First-principles data

Formula, Symmetry, Case, Functional, Result
InHf₃F₁₅, R3̄c, at 600 K, r2SCAN, lattice thermal conductivity 1.8 W/(m K); isotopically pure lattice thermal conductivity 1.8 W/(m K); lattice thermal conductivity in 100 nm grains 1.7 W/(m K); lattice thermal diffusivity 0.55 mm²/s; isochoric heat capacity 3.21 MJ/(m³ K); heat capacity weighted anharmonic linewidth percent of frequency 7.9
ordered CuInTe₀.₅S₁.₅, C2, at 300 K, r2SCAN, lattice thermal conductivity (a) 6.3 W/(m K); lattice thermal conductivity (b) 6.0 W/(m K); lattice thermal conductivity (c) 6.6 W/(m K)